r2SCAN meta-GGA predicts that FeCo2RhN in P4/mmm, #123 has a ⟨V_Bader⟩(Fe) of 9.5 Å^3, a ⟨V_Bader⟩(Co) of 9.9 Å^3, a ⟨V_Bader⟩(Rh) of 16.9 Å^3 and a ⟨V_Bader⟩(N) of 8.1 Å^3.

r²SCAN+U+rVV10 predicts that CsCaTiBr6 in C2, #5 has a ⟨V_Bader⟩(Cs) of 39.5 Å^3, a ⟨V_Bader⟩(Ca) of 13.6 Å^3, a ⟨V_Bader⟩(Ti) of 10.4 Å^3 and a ⟨V_Bader⟩(Br) of 40.6 Å^3.